Computed values

Q: What does r2SCAN+rVV10 give for a film of rock-salt MgO(100) on orthorhombic Rb2PtS2(011)?
A: The work of separation is 0.38 J/m², the shortest distance across is 2.94 Å and the interface dipole is 0.84 eV.

Q: What does r2SCAN+rVV10 give for a film of CaCu5-type ThIr5(10-10) on triclinic HfZrO4(101) [baddeleyite (-101)] (remark: this method failed a lab check: work of separation)?
A: The work of separation is 2.21 J/m².

Task: estimate the r2SCAN+rVV10 result for a film of rock-salt KF(100) on rhombohedral Al2O3(11-23).
Answer: work of separation 1.33 J/m², shortest distance across 1.74 Å and interface dipole -1.80 eV

Q: What does r2SCAN+rVV10 give for a film of tetragonal SnO2(101) on zircon-type ZrSiO4(110)?
A: The work of separation is 2.14 J/m², the shortest distance across is 1.63 Å and the interface dipole is -0.58 eV.